Calculated properties

We ran HSE06+SOC on CB electrons in Ba4Se3S (R-3m, rhombohedral) and found that its S (900 K, doping 1e+18 cm⁻³) is -635 uV/K, its S (900 K, doping 1e+19 cm⁻³) is -437 uV/K, its S (900 K, doping 1e+20 cm⁻³) is -243 uV/K and its S (900 K, doping 1e+21 cm⁻³) is -82 uV/K.

When electrons in Tm2NiAs2 (P63/mmc) is calculated with HSE06, the S (900 K, doping 1e+18 cm⁻³) is -27 uV/K, the S (900 K, doping 1e+19 cm⁻³) is -27 uV/K, the S (900 K, doping 1e+20 cm⁻³) is -29 uV/K and the S (900 K, doping 1e+21 cm⁻³) is -40 uV/K.

When hole-type charge carriers in KSr(CO3)F (P-6m2, hexagonal) is calculated with r²SCAN+SOC, the S (900 K, doping 1e+18 cm⁻³) is 754 uV/K, the S (900 K, doping 1e+19 cm⁻³) is 556 uV/K, the S (900 K, doping 1e+20 cm⁻³) is 358 uV/K and the S (900 K, doping 1e+21 cm⁻³) is 160 uV/K.

We ran HSE06+SOC on hole-type charge carriers in MgCd3O4 (Cmmm, orthorhombic) and found that its S (900 K, doping 1e+18 cm⁻³) is 812 uV/K, its S (900 K, doping 1e+19 cm⁻³) is 617 uV/K, its S (900 K, doping 1e+20 cm⁻³) is 419 uV/K and its S (900 K, doping 1e+21 cm⁻³) is 224 uV/K.

When electrons in Sr2MgH6 (P-3m1) is calculated with r²SCAN+SOC, the S (900 K, doping 1e+18 cm⁻³) is -695 uV/K, the S (900 K, doping 1e+19 cm⁻³) is -497 uV/K, the S (900 K, doping 1e+20 cm⁻³) is -302 uV/K and the S (900 K, doping 1e+21 cm⁻³) is -125 uV/K.

When hole-type charge carriers in B1 CdS is calculated with r²SCAN+SOC (remark: The undoped crystal's own electrons and holes change the coefficient by 10 μV/K or more up to 10¹⁸ per cm³ at 600 K and up to 10¹⁹ at 900 K, and the second set's often at heavier doping and lower temperature too. Those values, of which some even have their sign reversed, hang on the gap, and on giving electrons and holes the same relaxation time. r2SCAN usually makes a gap too narrow. HSE06 gives these bands a gap of 1.23 eV), the S (900 K, doping 1e+18 cm⁻³) is -14 uV/K, the S (900 K, doping 1e+19 cm⁻³) is 470 uV/K, the S (900 K, doping 1e+20 cm⁻³) is 439 uV/K and the S (900 K, doping 1e+21 cm⁻³) is 243 uV/K.

We ran r²SCAN+SOC on CB electrons in C11H16N2O6Zn (P1, triclinic) (remark: The electrons are so heavy that they may hop rather than move in bands, which the calculation assumes) and found that its S (900 K, doping 1e+18 cm⁻³) is -759 uV/K, its S (900 K, doping 1e+19 cm⁻³) is -560 uV/K, its S (900 K, doping 1e+20 cm⁻³) is -361 uV/K and its S (900 K, doping 1e+21 cm⁻³) is -152 uV/K.

We ran HSE06+SOC on hole-type charge carriers in B20 PtGa and found that its S (900 K, doping 1e+18 cm⁻³) is 38 uV/K, its S (900 K, doping 1e+19 cm⁻³) is 38 uV/K, its S (900 K, doping 1e+20 cm⁻³) is 38 uV/K and its S (900 K, doping 1e+21 cm⁻³) is 40 uV/K.

When CB electrons in NbO2 (P21/c, monoclinic) is calculated with HSE06+SOC, the S (900 K, doping 1e+18 cm⁻³) is -681 uV/K, the S (900 K, doping 1e+19 cm⁻³) is -512 uV/K, the S (900 K, doping 1e+20 cm⁻³) is -318 uV/K and the S (900 K, doping 1e+21 cm⁻³) is -149 uV/K.

We ran HSE06+SOC on CB electrons in KNaMg2Si4O10F2 (C2/m, monoclinic) and found that its S (900 K, doping 1e+18 cm⁻³) is -546 uV/K, its S (900 K, doping 1e+19 cm⁻³) is -349 uV/K and its S (900 K, doping 1e+20 cm⁻³) is -164 uV/K.

When CB electrons in PtP2O6 (Pmna, orthorhombic) is calculated with r²SCAN+SOC, the S (900 K, doping 1e+18 cm⁻³) is -804 uV/K, the S (900 K, doping 1e+19 cm⁻³) is -605 uV/K, the S (900 K, doping 1e+20 cm⁻³) is -406 uV/K and the S (900 K, doping 1e+21 cm⁻³) is -206 uV/K.

We ran HSE06+SOC on CB electrons in CuPt-type InGaAs2 and found that its S (900 K, doping 1e+18 cm⁻³) is -208 uV/K and its S (900 K, doping 1e+19 cm⁻³) is -122 uV/K.

We ran r²SCAN+SOC on hole-type charge carriers in HfSiTe (P4/nmm, tetragonal) (remark: The undoped crystal's own electrons and holes change the coefficient by 10 μV/K or more up to 10²¹ per cm³ at 300 K, up to 10²¹ at 600 K and up to 10²¹ at 900 K, and the second set's often at heavier doping and lower temperature too. Those values, of which some even have their sign reversed, hang on the overlap, and on giving electrons and holes the same relaxation time. r2SCAN can close a real gap. HSE06 gives these bands no gap) and found that its S (900 K, doping 1e+18 cm⁻³) is -4 uV/K, its S (900 K, doping 1e+19 cm⁻³) is -4 uV/K and its S (900 K, doping 1e+20 cm⁻³) is -4 uV/K.

We ran r²SCAN+SOC on hole-type charge carriers in Ba3Ag2Te4 (C2/m, monoclinic) and found that its S (900 K, doping 1e+18 cm⁻³) is 659 uV/K, its S (900 K, doping 1e+19 cm⁻³) is 462 uV/K, its S (900 K, doping 1e+20 cm⁻³) is 271 uV/K and its S (900 K, doping 1e+21 cm⁻³) is 104 uV/K.

We ran HSE06+SOC on electrons in Ca3SiO (Pnma) and found that its S (900 K, doping 1e+18 cm⁻³) is -200 uV/K, its S (900 K, doping 1e+19 cm⁻³) is -322 uV/K and its S (900 K, doping 1e+20 cm⁻³) is -157 uV/K.

We ran r²SCAN+SOC on CB electrons in Na2Ga2GeS6 (Fdd2, orthorhombic) and found that its S (900 K, doping 1e+18 cm⁻³) is -705 uV/K, its S (900 K, doping 1e+19 cm⁻³) is -507 uV/K, its S (900 K, doping 1e+20 cm⁻³) is -310 uV/K and its S (900 K, doping 1e+21 cm⁻³) is -119 uV/K.

We ran HSE06+SOC on CB electrons in Ca2WO5 (P21/c, monoclinic) and found that its S (900 K, doping 1e+18 cm⁻³) is -799 uV/K, its S (900 K, doping 1e+19 cm⁻³) is -601 uV/K, its S (900 K, doping 1e+20 cm⁻³) is -402 uV/K and its S (900 K, doping 1e+21 cm⁻³) is -202 uV/K.

We ran r²SCAN+SOC on hole-type charge carriers in SrPtGeO5 (C2/c, monoclinic) (remark: The undoped crystal's own electrons and holes change the coefficient by 10 μV/K or more up to 10¹⁹ per cm³ at 600 K and up to 10²⁰ at 900 K, and the second set's often at heavier doping and lower temperature too. Those values, of which some even have their sign reversed, hang on the gap, and on giving electrons and holes the same relaxation time. r2SCAN usually makes a gap too narrow. HSE06 gives these bands a gap of 1.90 eV) and found that its S (900 K, doping 1e+18 cm⁻³) is -60 uV/K, its S (900 K, doping 1e+19 cm⁻³) is 118 uV/K, its S (900 K, doping 1e+20 cm⁻³) is 374 uV/K and its S (900 K, doping 1e+21 cm⁻³) is 191 uV/K.

When hole-type charge carriers in inverse spinel MgIn2O4 (P4122, tetragonal) is calculated with HSE06+SOC, the S (900 K, doping 1e+18 cm⁻³) is 860 uV/K, the S (900 K, doping 1e+19 cm⁻³) is 662 uV/K, the S (900 K, doping 1e+20 cm⁻³) is 463 uV/K and the S (900 K, doping 1e+21 cm⁻³) is 265 uV/K.

We ran r²SCAN+SOC on CB electrons in Hf3Pt4Bi2Sb2 (I-42m, tetragonal) (remark: The undoped crystal's own electrons and holes change the coefficient by 10 μV/K or more up to 10¹⁸ per cm³ at 600 K and up to 10¹⁹ at 900 K, and the second set's often at heavier doping and lower temperature too. Those values hang on the gap, and on giving electrons and holes the same relaxation time. HSE06 gives these bands a gap of 0.71 eV) and found that its S (900 K, doping 1e+18 cm⁻³) is -144 uV/K, its S (900 K, doping 1e+19 cm⁻³) is -291 uV/K, its S (900 K, doping 1e+20 cm⁻³) is -164 uV/K and its S (900 K, doping 1e+21 cm⁻³) is -94 uV/K.

We ran HSE06+SOC on CB electrons in SiAs4Te7 (P-3m1, trigonal) and found that its S (900 K, doping 1e+20 cm⁻³) is -171 uV/K.

We ran HSE06+SOC on CB electrons in Ga2SbS4 (P4/nnc, tetragonal) and found that its S (900 K, doping 1e+18 cm⁻³) is -732 uV/K, its S (900 K, doping 1e+19 cm⁻³) is -533 uV/K, its S (900 K, doping 1e+20 cm⁻³) is -334 uV/K and its S (900 K, doping 1e+21 cm⁻³) is -131 uV/K.

When electrons in C4H6ClLiO6 (P-1) is calculated with r²SCAN+SOC (remark: The electrons are so heavy that they may hop rather than move in bands, which the calculation assumes), the S (900 K, doping 1e+18 cm⁻³) is -792 uV/K, the S (900 K, doping 1e+19 cm⁻³) is -593 uV/K, the S (900 K, doping 1e+20 cm⁻³) is -394 uV/K and the S (900 K, doping 1e+21 cm⁻³) is -191 uV/K.

When CB electrons in rock-salt GeSe (Fm-3m, cubic) is calculated with HSE06+SOC, the S (900 K, doping 1e+18 cm⁻³) is 45 uV/K, the S (900 K, doping 1e+19 cm⁻³) is -94 uV/K, the S (900 K, doping 1e+20 cm⁻³) is -230 uV/K and the S (900 K, doping 1e+21 cm⁻³) is -137 uV/K.